PBE+U gives cubic Zn<sub>4</sub>PdRu<sub>12</sub>Eu<sub>6</sub> (Im-3m, #229) a cell volume V (Z = 2) of 865.7 Å³. DFT (PBEsol) predicts that monoclinic Al<sub>15</sub>AgNi<sub>2</sub>Nb<sub>3</sub> (Cm, #8) has a cell volume V (Z = 2) of 663.5 Å³. PET-OMat-S (machine-learned potential) gives orthorhombic CuPtF<sub>4</sub> (Immm, #71) a cell volume V (Z = 2) of 164.5 Å³. HSEsol gives PbSb2O6 (C2/m) a cell volume V of 267.8 Å³ and a number of formula units Z of 2. DFT (PBEsol) gives monoclinic Sc<sub>4</sub>AsN<sub>3</sub> (Cm, #8) a cell volume V of 266.9 Å³, a number of formula units Z of 2 and a volume per atom of 16.68 Å³. r2SCAN meta-GGA gives cubic Be<sub>3</sub>MnSe<sub>4</sub> (P-43m, #215) (remark: not the ground state) a cell volume V (Z = 1) of 153.6 Å³. vdW-DF2 gives orthorhombic Al<sub>4</sub>N<sub>3</sub>P (Amm2, #38) a cell volume V (16 atoms) of 213.2 Å³. r2SCAN meta-GGA predicts that beta-Ta (P42/mnm) has a cell volume V (30 atoms) of 552.9 Å³ and a volume per atom of 18.43 Å³. DFT (PBEsol) gives triclinic TaLa<sub>2</sub>LiS<sub>4</sub>O<sub>2</sub> (P1, #1) a cell volume V (10 atoms) of 194.6 Å³. r2SCAN meta-GGA predicts that rhombohedral InAu<sub>12</sub>Si (R-3, #148) (remark: doubtful: it relaxed to a cell whose proportions differ from the given one's by over 8%) has a cell volume V (hexagonal axes) of 766.4 Å³, a number of formula units Z of 3 and a volume per atom of 18.25 Å³. r2SCAN meta-GGA gives monoclinic Ni<sub>2</sub>K<sub>5</sub>O<sub>6</sub> (Cm, #8) a cell volume V (26 atoms) of 542.1 Å³ and a volume per atom of 20.85 Å³. DFT (PBEsol) gives cubic Al<sub>2</sub>PAs (F-43m, #216) a cell volume V of 1389 Å³, a number of formula units Z of 16 and a volume per atom of 21.71 Å³. DFT (PBE) predicts that trigonal Sn<sub>4</sub>SiC<sub>3</sub> (P3m1, #156) has a cell volume V (8 atoms) of 148.9 Å³. MACE-MPA-0 (machine-learned potential) predicts that UNi4Al (F-43m) has a cell volume V (24 atoms) of 328.3 Å³. r2SCAN meta-GGA gives Ti2TaNbN4 (R3m) a cell volume V (hexagonal axes) of 243.3 Å³, a number of atoms in the cell of 24 and a volume per atom of 10.14 Å³. r2SCAN meta-GGA predicts that TlBi2 (P6/mmm) has a cell volume V of 96.66 Å³, a number of atoms in the cell of 3 and a volume per atom of 32.22 Å³. r2SCAN+U predicts that huntite-type YFe3(BO3)4 (R32) has a cell volume V (hexagonal axes, Z = 3) of 598.8 Å³. PBE+D3(BJ) predicts that trigonal Ti<sub>2</sub>Se<sub>3</sub>Te (P3m1, #156) has a cell volume V of 133.7 Å³, a number of formula units Z of 1 and a volume per atom of 22.29 Å³. r2SCAN+rVV10 gives tetragonal KH<sub>4</sub>F<sub>5</sub> (I4<sub>1</sub>/a, #88) a cell volume V of 476.0 Å³, a number of formula units Z of 4 and a volume per atom of 11.90 Å³. r2SCAN meta-GGA predicts that K2 Si1 Te4 Zn1 (I-42m) has a cell volume V of 514.3 Å³ and a number of formula units Z of 2. DFT (PBEsol) predicts that Cd2Cu3S3Se2 (R3m) has a cell volume V (hexagonal axes) of 630.8 Å³, a number of formula units Z of 3 and a volume per atom of 21.03 Å³. DFT (PBEsol) gives cubic GeSnO<sub>4</sub> (F-43m, #216) a cell volume V of 590.6 Å³ and a number of formula units Z of 4. PBE+D3(BJ) predicts that rock-salt strontium selenide has a cell volume V (Z = 4) of 243.6 Å³. SevenNet-l3i5 (machine-learned potential) gives TaNb3Co4P4 (Pm) a cell volume V (12 atoms) of 154.4 Å³. revTPSS predicts that β-cristobalite silica (I-42d, #122) has a cell volume V of 187.6 Å³ and a number of atoms in the cell of 12. r2SCAN+rVV10 gives triclinic IrSnTeSe<sub>6</sub> (P-1, #2) a cell volume V (Z = 2) of 495.4 Å³. r2SCAN+rVV10 gives K (Im-3m) a cell volume V of 148.9 Å³ and a number of atoms in the cell of 2. MS2 predicts that Ca2TiSnO6 (Fm-3m) has a cell volume V (40 atoms) of 491.5 Å³ and a volume per atom of 12.29 Å³. Tersoff (force field) gives hexagonal Ge<sub>3</sub>Si (P6<sub>3</sub>mc, #186) a cell volume V (8 atoms) of 175.5 Å³. r2SCAN meta-GGA predicts that orthorhombic GaRh<sub>6</sub>Mn<sub>5</sub> (Cmmm, #65) has a cell volume V of 333.6 Å³ and a number of formula units Z of 2. r2SCAN meta-GGA gives monoclinic GaTlCl<sub>2</sub>F<sub>4</sub> (C2/m, #12) a cell volume V of 263.9 Å³ and a number of atoms in the cell of 16. PET-OMAD-S (machine-learned potential) predicts that cubic InTl<sub>2</sub>LiF<sub>6</sub> (Fm-3m, #225) has a cell volume V of 588.0 Å³ and a number of atoms in the cell of 40.